Q: What does G₀W₀@r²SCAN give for Ag5 O4 P1 Se1 (P4/nmm)?
A: The least direct gap by G0W0 from r2SCAN is 1.83 eV and the excess of the least direct gap over the band gap by G0W0 from r2SCAN is 0.30 eV.